First-principles data

1. monoclinic Li₂CrHfS₄ in P2/m, #10: r2SCAN Cr 3d partial density of states at the Fermi level per eV per Cr atom 1.15, Hf 5d partial density of states at the Fermi level per eV per Hf atom 0.41, S 3p partial density of states at the Fermi level per eV per S atom 0.14
2. orthorhombic BaAuAl₃ in Cmcm, #63: r2SCAN Ba 5d partial density of states at the Fermi level per eV per Ba atom 0.47, Au 5d partial density of states at the Fermi level per eV per Au atom 0.078, Al 3p partial density of states at the Fermi level per eV per Al atom 0.31
3. orthorhombic Y₃RuIr₂In₂Sn in Amm2, #38: r2SCAN Y 4d partial density of states at the Fermi level per eV per Y atom 0.64, Ru 4d partial density of states at the Fermi level per eV per Ru atom 1.01, Ir 5d partial density of states at the Fermi level per eV per Ir atom 0.40, In 5s partial density of states at the Fermi level per eV per In atom 0.044, In 5p partial density of states at the Fermi level per eV per In atom 0.58, Sn 5s partial density of states at the Fermi level per eV per Sn atom 0.042
4. Mg2Co3Cu in R-3m: r2SCAN Co 3d partial density of states at the Fermi level per eV per Co atom 0.89, Cu 3d partial density of states at the Fermi level per eV per Cu atom 0.19
5. tetragonal Sc₃IrPd₂ in P4/mmm, #123: r2SCAN Sc 3d partial density of states at the Fermi level per eV per Sc atom 0.50, Ir 5d partial density of states at the Fermi level per eV per Ir atom 0.37, Pd 4d partial density of states at the Fermi level per eV per Pd atom 0.19
6. tetragonal CaFeZnP in P4/nmm, #129: r2SCAN Ca 3d partial density of states at the Fermi level per eV per Ca atom 0.43, Fe 3d partial density of states at the Fermi level per eV per Fe atom 0.82, Zn 3d partial density of states at the Fermi level per eV per Zn atom 0.007, P 3p partial density of states at the Fermi level per eV per P atom 0.15
7. tetragonal Zr₂FePt₉ in P4/mmm, #123: r2SCAN Zr 4d partial density of states at the Fermi level per eV per Zr atom 0.077, Fe 3d partial density of states at the Fermi level per eV per Fe atom 0.29, Pt 5d partial density of states at the Fermi level per eV per Pt atom 0.38
8. monoclinic La₆GeAs₂S₃ in C2/m, #12: r2SCAN+rVV10 La 5d partial density of states at the Fermi level per eV per La atom 0.47, La 4f partial density of states at the Fermi level per eV per La atom 0.076, Ge 4s partial density of states at the Fermi level per eV per Ge atom 0.001, Ge 4p partial density of states at the Fermi level per eV per Ge atom 0.16, As 4s partial density of states at the Fermi level per eV per As atom 0.001, As 4p partial density of states at the Fermi level per eV per As atom 0.070